Formula  Symmetry  Functional  Result
TlGaZrBr6  P-31c  r2SCAN+rVV10  volume of the conventional unit cell (18 atoms) 624.2 Å³
Li2GeWO6  P4/m  MACE-MPA-0 (machine-learned potential)  volume of the conventional unit cell 105.4 Å³; number of formula units Z 1
Cd2ZnHg5S2Te6  Cm  Stillinger-Weber (force field)  volume of the conventional unit cell 978.4 Å³; number of atoms in the cell 32
KCeHg4  F-43m  DFT-PBE  volume of the conventional unit cell (24 atoms) 673.2 Å³; volume per atom 28.05 Å³
Rb2TeCl2Br4  I4/m  PET-OMat-S (machine-learned potential)  volume of the conventional unit cell (Z = 2) 666.2 Å³
MnCr4O7  Cc  PBE+U  volume of the conventional unit cell (48 atoms) 542.4 Å³
In3TaO7  P-1  DFT-HSE06  volume of the conventional unit cell 271.3 Å³; number of formula units Z 2; volume per atom 12.33 Å³
CdHgTe2  P-4m2  DFT-PBE  volume of the conventional unit cell 148.6 Å³; number of formula units Z 1; volume per atom 37.16 Å³